Simulation summary

compound & symmetry & system & method & result \\
\hline
Ba$_{2}$CuTaS$_{6}$ & P-3m1 & - & HSE06 hybrid DFT & calculated min. direct gap 0.49 eV \\
Co$_{13}$Pt$_{3}$ & P-6m2 & - & r2SCAN+rVV10 & mass density 12.07 g/cm³; decomposition energy ΔE$_{d}$ (compound minus competing phases) 40 meV/atom; crystal binding energy relative to isolated atoms 5.25 eV atom⁻¹; DOS at E$_{F}$ 0.82 per eV per atom \\
SrAg2GaGe & I4mm & (100) surface, 9.0 Å film & DFT (PBEsol) & work function Φ 3.61 eV \\
CdGaAsS & R3m & T = 600 K & r2SCAN meta-GGA & lattice thermal conductivity 5.9 W/(m·K); lattice thermal conductivity κ$_{pure}$ of isotopically pure material 6.0 W/(m·K); κ$_{L}$ at 100 nm grain size 3.6 W/(m·K); lattice thermal diffusivity (D$_{lat}$) 3.5 mm²/s; isochoric heat capacity per unit volume 1.70 MJ/(m³ K); heat-capacity-weighted relative anharmonic linewidth (% of phonon frequency) 2.3 \\